YScAsTe [#160] / r2SCAN+rVV10 / luminous transmittance of a 10 nm thick film 43 % / hyperbolic bandwidth 0.45 eV / average interband dielectric loss factor ε″ over the 800–2500 nm band 4.9
Zn2GeS4 [#82], (001) surface plane / DFT-r2SCAN / E_surf 0.61 J/m^2
SrTiSi2O7 [#63] / DFT-r2SCAN / volumetric mass density 3.68 g/cc / decomposition energy (negative if stable) 13 meV per atom / cohesive energy 6.46 eV atom⁻¹
Ba9Sc2Si6O24 [#148] / DFT-r2SCAN / pressure derivative of the band gap 28.4 meV/GPa / calculated dE_g/d ln V -2.54 eV / calculated derivative of the smallest direct gap with respect to ln V -2.10 eV / bulk modulus (K) 89.5 GPa
WHfS2Te2 [#164] / EV93 / electronic density of states near the Fermi level (within about 0.4 eV) 0.464 states/eV per atom
La4ZnCdAs8 [#121], [100] axis strained uniaxially by +1.5% / DFT-PBEsol / V/N 24.0 Å³ per atom
PrCrTeO6 [#163], T = 300 K / r2SCAN+U / median mean free path Λ of thermal energy carriers 23 nm / median speed of heat-carrying phonons 2.8 km s⁻¹ / median τ of heat-carrying phonons 8.9 ps
ScHfAu2Ga2 [P-6m2] / DFT-r2SCAN / L* 77 / colour parameter a* -2 / CIELAB b* (+ yellow, − blue) 8 / CIE 1976 a,b chroma 8
SrAgAl [#62] / DFT-r2SCAN / ρλ along the worst axis 38.2 ×10⁻¹⁶ Ω m²
BaPd3Sn [#74] / DFT-r2SCAN / average net Bader charge per Ba atom 1.35 e / average net Bader charge per Pd atom -0.56 e / average net Bader charge per Sn atom 0.33 e
Sc3Ru [#63] / DFT-r2SCAN / closest Sc–Ru contact distance 2.61 Å
La2CuGaSe5 [Cmc21], Ga vacancy / DFT-HSE06 / transition level ε(-1/-3) measured from the VBM 0.99 eV / transition level ε(-1/-3) measured down from the CBM 0.41 eV
CaP2N4 [#9], electrons as charge carriers / r2SCAN+SOC / (PF/τ)_max (300 K, abs(S) ≥ 100 μV/K) 16 ×10¹⁰ W/(m K² s)
Y2Sc2BiP [#107] / DFT-r2SCAN / antiferromagnetic ordering temperature 237 K / mean-field transition temperature TMF 395 K / total magnon bandwidth W_mag 729 meV
Bi7Ta3O18 [#12], holes in the valence band / DFT-HSE06 / thermoelectric power at 900 K and a carrier density of 1e+18 cm⁻³ 690 uV/K / thermoelectric power at 900 K and a carrier density of 1e+19 cm⁻³ 491 uV/K / thermoelectric power at 900 K and a carrier density of 1e+20 cm⁻³ 293 uV/K / thermoelectric power at 900 K and a carrier density of 1e+21 cm⁻³ 97 uV/K
Zr2S [#194], +1.5% [0001] uniaxial strain, lateral dimensions fixed / HSEsol / lowest ω_opt(Γ) (< 0 if imaginary) 84.83 cm^-1
ordered PtSe1.8Te0.2 [#156], point defect Te_i[0], vs. pure elements, 45 atoms/cell / OFR2 (remark: doubtful: it includes the strain energy of another functional's geometry) / defect formation enthalpy ΔHf 1.59 eV
La2PdGa [P4/mmm], (110) surface, 12.9 Å film / TASK / electronic density of states near the Fermi level (within about 0.2 eV) 0.622 states/eV per atom
SrAg2GeS4 [Pmn21] / r2SCAN+rVV10 (remark: doubtful: it relaxed to a cell whose proportions differ from the given one's by over 8%) / V/N 23.5 Å³ per atom
CoNi2AuAl4 [#166] / DFT-r2SCAN / size of the Ni NMR quadrupolar coupling CQ 3.94 MHz / highest pure quadrupole resonance frequency of nickel 1.97 MHz
Y2Ti2O5Se2 [I4/mmm], holes / HSE06+SOC / (PF/τ)_max (600 K, abs(S) ≥ 100 μV/K) 7.8 ×10¹⁰ W/(m K² s)
Mn2NiPtN [P4/mmm] / DFT-r2SCAN / Mn 3d partial density of states at the Fermi level per eV per Mn atom 0.23 / Ni 3d partial density of states at the Fermi level per eV per Ni atom 0.40 / Pt 5d partial density of states at the Fermi level per eV per Pt atom 0.19 / N 2p partial density of states at the Fermi level per eV per N atom 0.092
Ba2CoNpO6 [#225] / r2SCAN+U / 5f orbital population per Np atom (occupied states) 3.6 / occupied Np 5f band center relative to the valence band maximum -1.80 eV / 2p orbital population per O atom (occupied states) 4.9 / occupied O 2p band center relative to the valence band maximum -2.47 eV
Ba3HfV2O9 [C2] / r2SCAN+U / calculated band gap 1.15 eV